compound	symmetry	functional	remark	formation energy from the elements [eV/atom]
Y2Zr2GeSi	P4mm	HSE06 hybrid DFT	doubtful: it includes the strain energy of another functional's geometry	-0.79
GaBNAs	Pmm2, orthorhombic	DFT (PBEsol)	-	-0.12
L12 YbIn3	-	r2SCAN meta-GGA	-	-0.48
KCaNb2O6	Cmmm, orthorhombic	optB88-vdW	doubtful: it includes the strain energy of another functional's geometry	-3.08
ScLiSe2	R3m, rhombohedral	r2SCAN meta-GGA	-	-1.79
MnCoB3	Cmcm, orthorhombic	r2SCAN meta-GGA	-	-0.29
Cu5AlO4	P-1, triclinic	r2SCAN meta-GGA	-	-1.16
SrTiSiO5	C2/c	r2SCAN meta-GGA	-	-3.31
Zr2NbIr	Ama2, orthorhombic	AM05	doubtful: it includes the strain energy of another functional's geometry	-0.42
Ca3Pd2	P4/mbm, tetragonal	HSE06 hybrid DFT	doubtful: it includes the strain energy of another functional's geometry	-0.65
Ba2CaB2Se4O2	P-1, triclinic	r2SCAN meta-GGA	-	-1.99
Nb4Ir3Pt	P2/m	r2SCAN meta-GGA	-	-0.62
pseudowollastonite-type YSiO2N	C2/c, monoclinic	r2SCAN meta-GGA	-	-2.88
Cs4Ca3Cl10	I4/mmm	r²SCAN+rVV10	-	-2.65
P2Se	Pm	r²SCAN+rVV10	-	0.01
Cu4P3Se4	P-1, triclinic	r2SCAN meta-GGA	-	-0.19
niobium iron antimonide half-Heusler	-	BLYP	-	-0.26
Sc2GaAlN4	P3m1, trigonal	HSE06 hybrid DFT	-	-1.35
RbLi2TlBr6	R3, rhombohedral	r²SCAN+rVV10	-	-1.29
PrRu4B4	I4_1/acd, tetragonal	r2SCAN meta-GGA	-	-0.47
Ti3O3N2	Cmcm, orthorhombic	r2SCAN meta-GGA	-	-2.62
Ni2HfGe2	I4/mmm	r2SCAN meta-GGA	-	-0.48
Mn3Fe2Ge3	P6_3/mcm, hexagonal	r2SCAN meta-GGA	-	-0.14
HgZn2Te3	P3m1, trigonal	DFT (PBEsol)	-	-0.29